DFT-r2SCAN gives amorphous Ge0.8Sc0.2O1.9 on GaN (remark: a learned potential made the glass) a density of the dielectric of 3.563 g/cm^3 and an electronic dielectric constant of the gate insulator of 2.788. DFT-r2SCAN gives Ca2In6Ga [Cmmm] a Fermi-level DOS projected onto Ca 3d orbitals (per eV per Ca atom) of 0.39, a Fermi-level DOS projected onto In 5s orbitals (per eV per In atom) of 0.10, a Fermi-level DOS projected onto In 5p orbitals (per eV per In atom) of 0.34, a Fermi-level DOS projected onto Ga 4s orbitals (per eV per Ga atom) of 0.063 and a Fermi-level DOS projected onto Ga 4p orbitals (per eV per Ga atom) of 0.35. MACE-MPA-0 (machine-learned potential) gives a Pd5NiGeSi2(010) slab [Amm2] (11.3 Å thick) an E_surf of 1.38 J/m2. DFT-r2SCAN predicts that Ag5BiSe4 [Immm] has an electric field gradient (EFG) Vzz at bismuth nuclei of 1.92 ×10²¹ V/m², an asymmetry parameter η of the Bi EFG tensor of 0.60, a Bi NQCC (absolute value) of 19.6 MHz and a frequency of the uppermost Bi NQR line of 3.18 MHz. DFT-r2SCAN predicts that Y2AgAu4Al3 [P-4m2] has an Im ε_inter at ħω = 3 eV of 7.7 and an Im ε_inter at ħω = 5 eV of 7.2. DFT-r2SCAN predicts that BaGa4Al3 [P4/mmm] has a σ_abs/V for a small spherical nanoparticle in water at λ = 400–700 nm of 10 μm²/μm³ and a σ_abs/V for a small spherical nanoparticle in water at λ = 700–1350 nm of 3.1 μm²/μm³. DFT-r2SCAN predicts that the 119Sn Mössbauer spectrum of Sc3Ir4Sn [R-3m] has an isomer shift at Sn nuclei (CaSnO3 or SnO2 standard) of 1.17 mm/s, a quadrupolar splitting for Sn of -0.09 mm/s, an electric field gradient (EFG) Vzz at tin nuclei of 1.14 ×10²¹ V/m² and an asymmetry parameter η of the Sn EFG tensor of 0.00. DFT-r2SCAN predicts that Ca2Pt7Si12 [P-3] has a mean Bader basin volume V_Bader of Ca of 12.8 Å3, a mean Bader basin volume V_Bader of Pt of 23.4 Å3 and a mean Bader basin volume V_Bader of Si of 12.6 Å3.